DFT-r2SCAN gives YIr2P in I41/amd a theoretical density of 12.14 g/cm3, an E_compound − E_competing phases of -9 meV/atom, a cohesive energy (E_coh) of 6.53 eV/atom and a DOS at EF of 0.44 per eV per atom.
DFT-r2SCAN predicts that MnCo4 in #87 has a spin polarization at EF of -57 %.
DFT-r2SCAN predicts that CuAlSeS in #9 has an electron effective mass of 0.21 m₀.
DFT-r2SCAN gives Ni2Pd9Pt in #123 a mean atomic volume of 14.4 Å³/atom.
r2SCAN+U predicts that CaCrO(AsO4) in #15 has an oxygen 2p occupation number per atom of 5.1 and an occupied O 2p band centre relative to the VBM of -4.43 eV.
r2SCAN on a learned potential's paths predicts that F_i migration in Rb2Bi2(SeO3)3F2 in #8 (ion charge: -1, path: the easiest) has an activation barrier for hopping of 0.30 eV.
r2SCAN+rVV10 shifted to the HSE06 gap gives C9H11NO6S in #2 a refractive index extrapolated to infinite wavelength of 1.79, an ε∞ of 3.22, a refractive index n (λ = 589 nm) of 1.86, a double refraction at long wavelengths of 0.395, a birefringence value (Δn) at λ = 589 nm of 0.466 and an Abbe number of 13.
DFT-r2SCAN predicts that Hf4RhN2 in #63 has a calculated Eg (with SOC) of 0.00 eV.
DFT-r2SCAN gives Pt2AuIn in #123 a bulk resistivity times mean free path along the axis where the product is largest of 31.1 ×10⁻¹⁶ Ω m².
r2SCAN+rVV10 predicts that CsHgPaCl6 in #163 has an EFG Vzz (Cl) of 3.43 ×10²¹ V/m², a chlorine electric field gradient (EFG) asymmetry parameter of 0.84, a Cl quadrupolar coupling magnitude of 6.77 MHz and a frequency of the uppermost Cl NQR line of 3.76 MHz.
r2SCAN+U predicts that Ba2Zn2Ga2Cr7Sn2O22 in #164 (evaluated at temperature T = 600 K) has an upper cut-off frequency enclosing 50% of the integrated spectral thermal conductivity κ(ω) for 100 nm grains of 75 cm^-1 and an upper cut-off frequency enclosing 90% of the integrated spectral thermal conductivity κ(ω) for 100 nm grains of 322 cm^-1.
DFT-r2SCAN gives the Cu2HgSnSe2S2 (001) surface in #5 (terminated by a half layer of Hg, with Se beneath) a surface energy γ of 0.40 J/m^2.
r2SCAN+rVV10 predicts that BaCa2I6 in R-3m has a lowest q = 0 optical phonon frequency ν_opt (minus sign if imaginary) of 14.57 cm^-1.
r2SCAN with HSE06 band edges predicts that PtSb on GaN(0001) (remark: this method failed its lab check) has a ΦBn of 1.00 eV and a ΦBp of 2.16 eV.
DFT-r2SCAN predicts that Sr2TiPd3As4 in #115 has a modulus of rigidity of 30.7 GPa, an E of 82.6 GPa, a transverse contraction ratio of 0.35, a theoretical density of 6.91 g/cm3, a hydrostatic bulk modulus of 89.8 GPa and a universal anisotropy index A^U of 0.20.
DFT-r2SCAN predicts that Sr4Cu2O7 in #14 has a theoretical density of 5.45 g/cm3, an E_compound − E_competing phases of -33 meV/atom and a cohesive energy (E_coh) of 4.88 eV/atom.
DFT-r2SCAN predicts that TaNi5Zn2 in #139 has a theoretical density of 10.65 g/cm3, an E_compound − E_competing phases of -7 meV/atom, a cohesive energy (E_coh) of 4.57 eV/atom and a DOS at EF of 0.32 per eV per atom.
r2SCAN+rVV10 with HSE06 band edges gives P2/c MgWO4(010) on I-42d CuInS2(101), fit 2 a valence band lineup (film measured from the substrate) of -2.44 eV and a conduction band lineup (film measured from the substrate) of 1.19 eV.
DFT-r2SCAN predicts that interstitial S in ScHf3N4 in Pm-3m (remark: with one N atom pushed out of its site) has a relaxation volume of one S interstitial of 24.0 Å^3.
DFT-r2SCAN predicts that La3YIn in Cmcm has a DOS at the Fermi level of 1.37 per eV per atom.
r2SCAN+rVV10 predicts that the tetragonal TaP(001)/hexagonal Mg(10-10) interface has a minimum interfacial distance of 2.72 Å and a work function of the film minus that of the substrate of 0.938 eV.
DFT-r2SCAN gives HfAu6Zn6 in #191 a hafnium electric field gradient (EFG) asymmetry parameter of 0.00, an EFG Vzz (Zn) of 2.03 ×10²¹ V/m² and a zinc electric field gradient (EFG) asymmetry parameter of 0.33.
DFT-PBEsol predicts that a (110) slab of Y2RuCo (about 7 Å thick, with iron in place of the outermost cobalt) has a workfunction of 3.77 eV.
DFT-r2SCAN gives CsInSe in #129 a mean atomic volume of 38.4 Å³/atom.